DFT results

compound; space group; functional; result
orthorhombic Pb3S2Se; Immm; PBEsol; "unit cell volume 319.2 Å³; number of formula units Z 2"
tetragonal LiCuAl2Se4; I-4; PBEsol; "volume of the unit cell 351.6 Å³; number of atoms in the cell 16; volume per atom 21.97 Å³"
Cu3Au5; Amm2; EAM (force field); cell volume V (Z = 2) 233.5 Å³
Ba6PtAg3; P21/c; r2SCAN; "volume of the conventional unit cell 853.2 Å³; number of atoms in the cell 20"
NbMo3; P4/mmm; r2SCAN; "unit-cell volume 64.56 Å³; number of atoms in the cell 4"
hexagonal Sr3(BO3)P; P6_3/mmc; r2SCAN; unit-cell volume (16 atoms) 305.6 Å³
B2 AuZn; -; PET-MAD-S 1.6 (machine-learned potential); conventional cell volume (Z = 1) 31.20 Å³
In3Al3N2As4; P3m1; optB88-vdW; unit-cell volume (12 atoms) 258.2 Å³
ZrTaAlC; P63mc; HISS+SOC; conventional cell volume (8 atoms) 123.4 Å³
hexagonal LuAl3C3; P6_3/mmc; PBE; "conventional cell volume (Z = 2) 172.5 Å³; volume per atom 12.32 Å³"
InAl2As2P; P3m1; r2SCAN; "volume of the conventional unit cell 142.8 Å³; number of atoms in the cell 6"
ferroelectric orthorhombic zirconia; -; SevenNet-l3i5 (machine-learned potential); "unit cell volume (12 atoms) 141.8 Å³; volume per atom 11.81 Å³"